Computed values

magnesium zinc phosphide Mg2ZnP2 (space group P3m1), holes by r²SCAN+SOC => maximum power factor divided by relaxation time at 300 K with a Seebeck coefficient magnitude of at least 100 μV/K 8.1 ×10¹⁰ W/(m K² s)
orthorhombic perovskite SrPbO3, holes by r²SCAN+SOC (remark: The undoped crystal's own electrons and holes change the coefficient by 10 μV/K or more up to 10¹⁹ per cm³ at 900 K, and the second set's often at heavier doping and lower temperature too. Those values hang on the gap, and on giving electrons and holes the same relaxation time. r2SCAN usually makes a gap too narrow) => maximum power factor divided by relaxation time at 300 K 27 ×10¹⁰ W/(m K² s), maximum power factor divided by relaxation time at 600 K 45 ×10¹⁰ W/(m K² s), maximum power factor divided by relaxation time at 900 K 48 ×10¹⁰ W/(m K² s)
okayamalite (Ca2SiB2O7), electron carriers by HSE06+SOC => maximum power factor divided by relaxation time at 300 K 3.1 ×10¹⁰ W/(m K² s), maximum power factor divided by relaxation time at 600 K 8.4 ×10¹⁰ W/(m K² s), maximum power factor divided by relaxation time at 900 K 14 ×10¹⁰ W/(m K² s)
B1 F4 Rb1 (space group Pnma), electron carriers by r²SCAN+SOC => maximum power factor divided by relaxation time at 600 K 8.8 ×10¹⁰ W/(m K² s), maximum power factor divided by relaxation time at 900 K 16 ×10¹⁰ W/(m K² s)
thallium mercury tin selenide Tl2HgSnSe4 (space group I-42m), electron carriers by HSE06+SOC => maximum power factor divided by relaxation time at 300 K with a Seebeck coefficient magnitude of at least 100 μV/K 4.8 ×10¹⁰ W/(m K² s)
Ge2 O6 Ti1 (space group C2/c), electron carriers by HSE06+SOC => maximum power factor divided by relaxation time at 300 K 8.2 ×10¹⁰ W/(m K² s), maximum power factor divided by relaxation time at 600 K 14 ×10¹⁰ W/(m K² s), maximum power factor divided by relaxation time at 900 K 16 ×10¹⁰ W/(m K² s)
pyrochlore AgSbO3, electron carriers by HSE06+SOC => maximum power factor divided by relaxation time at 300 K 2.1 ×10¹⁰ W/(m K² s), maximum power factor divided by relaxation time at 600 K 5.9 ×10¹⁰ W/(m K² s), maximum power factor divided by relaxation time at 900 K 11 ×10¹⁰ W/(m K² s)
ordered Mg0.5Zn0.5Se0.5S0.5 (space group P3m1), holes by HSE06+SOC => maximum power factor divided by relaxation time at 300 K 5.2 ×10¹⁰ W/(m K² s), maximum power factor divided by relaxation time at 600 K 19 ×10¹⁰ W/(m K² s), maximum power factor divided by relaxation time at 900 K 36 ×10¹⁰ W/(m K² s)
magnesium zinc sulfide MgZn2S3 (space group Cmc2_1), holes by r²SCAN+SOC => maximum power factor divided by relaxation time at 300 K 13 ×10¹⁰ W/(m K² s), maximum power factor divided by relaxation time at 600 K 37 ×10¹⁰ W/(m K² s), maximum power factor divided by relaxation time at 900 K 58 ×10¹⁰ W/(m K² s)
Ca3InAs2N (space group Immm), holes by r²SCAN+SOC (remark: The undoped crystal's own electrons and holes change the coefficient by 10 μV/K or more up to 10¹⁹ per cm³ at 300 K, up to 10²⁰ at 600 K and up to 10²⁰ at 900 K, and the second set's often at heavier doping and lower temperature too. Those values, of which some even have their sign reversed, hang on the gap, and on giving electrons and holes the same relaxation time. r2SCAN usually makes a gap too narrow. HSE06 gives these bands a gap of 0.02 eV) => maximum power factor divided by relaxation time at 300 K with a Seebeck coefficient magnitude of at least 100 μV/K 3.7 ×10¹⁰ W/(m K² s), maximum power factor divided by relaxation time at 600 K with a Seebeck coefficient magnitude of at least 100 μV/K 20 ×10¹⁰ W/(m K² s)
Bi1 Ge1 Te3 (space group P-31m), electron carriers by r²SCAN+SOC (remark: The undoped crystal's own electrons and holes change the coefficient by 10 μV/K or more up to 10¹⁸ per cm³ at 300 K, up to 10¹⁹ at 600 K and up to 10¹⁹ at 900 K, and the second set's often at heavier doping and lower temperature too. Those values hang on the gap, and on giving electrons and holes the same relaxation time. r2SCAN usually makes a gap too narrow. HSE06 gives these bands a gap of 0.08 eV) => maximum power factor divided by relaxation time at 300 K with a Seebeck coefficient magnitude of at least 100 μV/K 1.2 ×10¹⁰ W/(m K² s), maximum power factor divided by relaxation time at 600 K with a Seebeck coefficient magnitude of at least 100 μV/K 14 ×10¹⁰ W/(m K² s)
rock-salt CdS (space group Fm-3m), electrons by HSE06+SOC => maximum power factor divided by relaxation time at 300 K 6.4 ×10¹⁰ W/(m K² s), maximum power factor divided by relaxation time at 600 K 18 ×10¹⁰ W/(m K² s), maximum power factor divided by relaxation time at 900 K 32 ×10¹⁰ W/(m K² s)
Ag2P2O5F2 (space group C2/c), holes by r²SCAN+SOC (remark: The holes are so heavy that they may hop rather than move in bands, which the calculation assumes) => maximum power factor divided by relaxation time at 300 K 8.4 ×10¹⁰ W/(m K² s), maximum power factor divided by relaxation time at 600 K 11 ×10¹⁰ W/(m K² s), maximum power factor divided by relaxation time at 900 K 11 ×10¹⁰ W/(m K² s)
Ti3O5(SeO3) (space group P1), electrons by r²SCAN+SOC => maximum power factor divided by relaxation time at 300 K 7.0 ×10¹⁰ W/(m K² s), maximum power factor divided by relaxation time at 600 K 14 ×10¹⁰ W/(m K² s), maximum power factor divided by relaxation time at 900 K 16 ×10¹⁰ W/(m K² s)
As1 Ga1 O1 Sr1 (space group P6_3mc), holes by HSE06+SOC => maximum power factor divided by relaxation time at 300 K 6.4 ×10¹⁰ W/(m K² s), maximum power factor divided by relaxation time at 600 K 22 ×10¹⁰ W/(m K² s), maximum power factor divided by relaxation time at 900 K 40 ×10¹⁰ W/(m K² s)
Cs1 F1 O7 P2 Si1 (space group P2_1), electron carriers by HSE06+SOC => maximum power factor divided by relaxation time at 300 K 3.0 ×10¹⁰ W/(m K² s), maximum power factor divided by relaxation time at 600 K 8.1 ×10¹⁰ W/(m K² s), maximum power factor divided by relaxation time at 900 K 14 ×10¹⁰ W/(m K² s)
BaCl2·H2O (space group Pnma), electrons by r²SCAN+SOC => maximum power factor divided by relaxation time at 300 K 4.4 ×10¹⁰ W/(m K² s), maximum power factor divided by relaxation time at 600 K 13 ×10¹⁰ W/(m K² s), maximum power factor divided by relaxation time at 900 K 22 ×10¹⁰ W/(m K² s)
Cu2 La2 O2 Se1 Te1 (space group P4mm), holes by HSE06+SOC => maximum power factor divided by relaxation time at 300 K 4.4 ×10¹⁰ W/(m K² s), maximum power factor divided by relaxation time at 600 K 16 ×10¹⁰ W/(m K² s), maximum power factor divided by relaxation time at 900 K 31 ×10¹⁰ W/(m K² s)
barium zirconium oxide BaZrO3 (space group Imma), holes by HSE06+SOC => maximum power factor divided by relaxation time at 300 K 35 ×10¹⁰ W/(m K² s), maximum power factor divided by relaxation time at 600 K 67 ×10¹⁰ W/(m K² s), maximum power factor divided by relaxation time at 900 K 85 ×10¹⁰ W/(m K² s)
hafnium tungsten oxide HfW2O8 (space group P-3m1), holes by r²SCAN+SOC => maximum power factor divided by relaxation time at 300 K 23 ×10¹⁰ W/(m K² s), maximum power factor divided by relaxation time at 600 K 29 ×10¹⁰ W/(m K² s), maximum power factor divided by relaxation time at 900 K 30 ×10¹⁰ W/(m K² s)
Sr3MgPtO6 (space group R-3c), holes by HSE06+SOC (remark: The holes are so heavy that they may hop rather than move in bands, which the calculation assumes) => maximum power factor divided by relaxation time at 300 K 7.5 ×10¹⁰ W/(m K² s), maximum power factor divided by relaxation time at 600 K 6.1 ×10¹⁰ W/(m K² s), maximum power factor divided by relaxation time at 900 K 4.9 ×10¹⁰ W/(m K² s)
NaBN2H6 (space group P21/c), holes by HSE06+SOC (remark: The holes are so heavy that they may hop rather than move in bands, which the calculation assumes) => maximum power factor divided by relaxation time at 300 K 9.1 ×10¹⁰ W/(m K² s), maximum power factor divided by relaxation time at 600 K 9.5 ×10¹⁰ W/(m K² s), maximum power factor divided by relaxation time at 900 K 8.0 ×10¹⁰ W/(m K² s)
bismuth copper molybdenum oxide BiCuMo2O8 (space group P1), electron carriers by r²SCAN+SOC (remark: The undoped crystal's own electrons and holes change the coefficient by 10 μV/K or more up to 10¹⁸ per cm³ at 600 K and up to 10¹⁹ at 900 K, and the second set's often at heavier doping and lower temperature too. Those values hang on the gap, and on giving electrons and holes the same relaxation time. r2SCAN usually makes a gap too narrow. HSE06 gives these bands a gap of 1.65 eV) => maximum power factor divided by relaxation time at 300 K 22 ×10¹⁰ W/(m K² s), maximum power factor divided by relaxation time at 600 K 36 ×10¹⁰ W/(m K² s), maximum power factor divided by relaxation time at 900 K 36 ×10¹⁰ W/(m K² s)
ErAs (space group Fm-3m), electrons by HSE06 => maximum power factor divided by relaxation time at 300 K 2.0 ×10¹⁰ W/(m K² s), maximum power factor divided by relaxation time at 600 K 7.8 ×10¹⁰ W/(m K² s), maximum power factor divided by relaxation time at 900 K 16 ×10¹⁰ W/(m K² s)
bismuth tungsten oxide Bi2WO6 (space group C2/m), holes by HSE06+SOC => maximum power factor divided by relaxation time at 300 K 10 ×10¹⁰ W/(m K² s), maximum power factor divided by relaxation time at 600 K 18 ×10¹⁰ W/(m K² s), maximum power factor divided by relaxation time at 900 K 24 ×10¹⁰ W/(m K² s)
Cu2CdSiTe2S2 (space group C2), holes by HSE06+SOC => maximum power factor divided by relaxation time at 300 K with a Seebeck coefficient magnitude of at least 100 μV/K 4.0 ×10¹⁰ W/(m K² s)
Ba2PrSbO6 (space group R-3), electrons by HSE06 => maximum power factor divided by relaxation time at 300 K 9.6 ×10¹⁰ W/(m K² s), maximum power factor divided by relaxation time at 600 K 28 ×10¹⁰ W/(m K² s), maximum power factor divided by relaxation time at 900 K 49 ×10¹⁰ W/(m K² s)
ZrS2 (space group P63mc), holes by r²SCAN+SOC (remark: The undoped crystal's own electrons and holes change the coefficient by 10 μV/K or more up to 10¹⁸ per cm³ at 900 K, and the second set's often at heavier doping and lower temperature too. Those values hang on the gap, and on giving electrons and holes the same relaxation time. r2SCAN usually makes a gap too narrow. HSE06 gives these bands a gap of 1.77 eV) => maximum power factor divided by relaxation time at 300 K 12 ×10¹⁰ W/(m K² s), maximum power factor divided by relaxation time at 900 K 55 ×10¹⁰ W/(m K² s)
strontium tin sulfide Sr4SnS5 (space group I4), electron carriers by HSE06+SOC => maximum power factor divided by relaxation time at 300 K 37 ×10¹⁰ W/(m K² s), maximum power factor divided by relaxation time at 600 K 75 ×10¹⁰ W/(m K² s), maximum power factor divided by relaxation time at 900 K 100 ×10¹⁰ W/(m K² s)
barium silver titanium fluoride BaAg2TiF8 (space group P2/m), holes by HSE06+SOC (remark: The holes are so heavy that they may hop rather than move in bands, which the calculation assumes) => maximum power factor divided by relaxation time at 300 K 8.3 ×10¹⁰ W/(m K² s), maximum power factor divided by relaxation time at 600 K 5.9 ×10¹⁰ W/(m K² s), maximum power factor divided by relaxation time at 900 K 4.4 ×10¹⁰ W/(m K² s)
Cu1 Ge2 P3 (space group Cc), electron carriers by HSE06+SOC => maximum power factor divided by relaxation time at 300 K with a Seebeck coefficient magnitude of at least 100 μV/K 4.4 ×10¹⁰ W/(m K² s), maximum power factor divided by relaxation time at 600 K with a Seebeck coefficient magnitude of at least 100 μV/K 23 ×10¹⁰ W/(m K² s)
potassium cadmium arsenide K4CdAs2 (space group R-3m), electron carriers by HSE06+SOC => maximum power factor divided by relaxation time at 300 K 2.1 ×10¹⁰ W/(m K² s), maximum power factor divided by relaxation time at 600 K 5.7 ×10¹⁰ W/(m K² s), maximum power factor divided by relaxation time at 900 K 10 ×10¹⁰ W/(m K² s)